Computed values

| Compound | Symmetry | System | Functional | Remark | Result |
|---|---|---|---|---|---|
| Ti2Pt2AlSb | I-42d, No. 122 | - | r2SCAN meta-GGA | - | strongest infrared line 214 cm-1; strongest infrared line's intensity 781 km/mol; total infrared intensity 1860 km/mol; highest polar longitudinal frequency 338 cm-1 |
| BaCaZnBi2 | Cmc21 | at 300 K | r2SCAN+rVV10 | - | median free path (heat carriers) 19 nm; median speed (heat carriers) 1.5 km/s; median lifetime (heat carriers) 12 ps |
| Na2CdCl4 | Pbam, No. 55 | (010)-oriented surface, Na termination above Cl, from the bulk band edges | HSE06 hybrid DFT | - | surface ionization energy 8.12 eV |
| BaCa2Mg | I4/mmm, No. 139 | - | r2SCAN meta-GGA | - | width of hyperbolic range 0.00 eV; mean interband ε2 from 800 to 2500 nm 30 |
| Ca3Ga2Sn2SiO12 | I41/acd, No. 142 | - | r2SCAN meta-GGA | - | volume 12.1 Å³/atom |
| Ca5Mg4In4 | I4/m | - | r2SCAN meta-GGA | - | electrons per atom (filled shells, In 5s) 1.7; band centre from the Fermi level (filled shells, In 5s) -5.38 eV; electrons per atom (filled shells, In 5p) 3.6; band centre from the Fermi level (filled shells, In 5p) -1.44 eV |
| MoMnB2 | Amm2, No. 38 | - | r2SCAN + spin-orbit coupling | - | magnetic anisotropy constant 0.72 MJ/m³ |
| barium iron molybdate (Ba2FeMoO6) | Immm, No. 71 | - | r2SCAN+U | - | mean spins with what they induce (Fe) 4 μB |
| MnSn2Se4 | R-3m | - | r2SCAN+rVV10 | - | formation energy -0.56 eV/atom |
| NiPd2Sb2 | Ibam, No. 72 | - | r2SCAN meta-GGA | - | width of hyperbolic range 0.00 eV; mean interband ε2 from 800 to 2500 nm 39 |
| SnSb2Te4 | R-3m, No. 166 | electrons as charge carriers | HSE06 + spin-orbit coupling | - | Seebeck coefficient at 600 K (doping 1e+18 per cm³) -5 μV/K; Seebeck coefficient at 600 K (doping 1e+19 per cm³) -196 μV/K; Seebeck coefficient at 600 K (doping 1e+20 per cm³) -112 μV/K |
| tokyoite (Ba2MnV2O8(OH)) | - | - | r2SCAN+U | - | magnetisation 0.23 T |
| Sc2Pd | Fd-3m, No. 227 | - | r2SCAN meta-GGA | - | bulk modulus 95 GPa |
| cubic TaC(100) on top of rock-salt LuN(100) | - | - | r2SCAN+rVV10 | this method failed a lab check: work of separation | work of separation 1.03 J/m² |
| breyite (calcium metasilicate) | P-1, No. 2 | vacancy on the calcium sublattice (V(Ca)), 2i Wyckoff site with reduced coordinates (0.41, 0.77, 0.35) | HSE06 hybrid DFT | - | transition level above valence band (-1/-2) 1.49 eV; transition level below conduction band (-1/-2) 5.11 eV |
| chalcopyrite ZnGeSb2 | - | hole carriers | r2SCAN + spin-orbit coupling | The undoped crystal's own electrons and holes change the coefficient by 10 μV/K or more up to 10¹⁸ per cm³ at 300 K, up to 10¹⁹ at 600 K and up to 10²⁰ at 900 K, and the second set's often at heavier doping and lower temperature too. Those values, of which some even have their sign reversed, hang on the gap, and on giving electrons and holes the same relaxation time. r2SCAN usually makes a gap too narrow. HSE06 gives these bands a gap of 0.47 eV | highest power factor over relaxation time (with a coefficient of at least 100 microvolt per K, 300 K) 3.7 ×10¹⁰ W/(m K² s); highest power factor over relaxation time (with a coefficient of at least 100 microvolt per K, 600 K) 13 ×10¹⁰ W/(m K² s); highest power factor over relaxation time (with a coefficient of at least 100 microvolt per K, 900 K) 33 ×10¹⁰ W/(m K² s) |
| C10H8N2Se | P-1, No. 2 | - | r2SCAN+rVV10 | - | elastic constant (C44) 6.3 GPa; elastic constant (C55) 12.3 GPa; elastic constant (C66) 5.8 GPa; elastic constant (C14) 2.1 GPa; elastic constant (C15) 3.5 GPa; elastic constant (C16) 1.9 GPa |
| C6H18Mn2O16 | P-1 | - | HSE06 hybrid DFT | - | sizes of the largest moments within atomic spheres (Mn) 4.28 μB |
| YCoB5O10 | P21/c | - | r2SCAN+U | - | formation energy -2.77 eV/atom |
| VCrPt14 | P4/mmm, No. 123 | - | r2SCAN meta-GGA | - | mean Bader basin volume (V) 8.9 Å³; mean Bader basin volume (Cr) 9.2 Å³; mean Bader basin volume (Pt) 15.9 Å³ |
| Ga7P3As3Sb | Cm, No. 8 | neutral vacancy on the gallium sublattice (V(Ga)) (site 6 of 7), supercell of 42 atoms | DFT-LDA | doubtful | net spin moment of the cell 0.223 μB; largest spin moment on one atom 0.068 μB |
| chalcopyrite silver gallium selenide | - | +2.4% [110] uniaxial strain, lateral dimensions fixed | r2SCAN meta-GGA | - | lowest optical phonon at the zone centre (negative if imaginary) 27.34 cm⁻¹ |
| β′-NbRu(101) on top of orthorhombic BaSi2O5(100) | - | - | r2SCAN+rVV10 | - | shortest distance across 2.20 Å; interface dipole 4.04 eV |
| Gd(SeO4)Cl | C2/m, No. 12 | - | r2SCAN meta-GGA | - | electrons per atom (filled shells, Cl 3p) 5.5; band centre from the valence band top (filled shells, Cl 3p) -1.11 eV; electrons per atom (filled shells, O 2p) 4.8; band centre from the valence band top (filled shells, O 2p) -3.36 eV |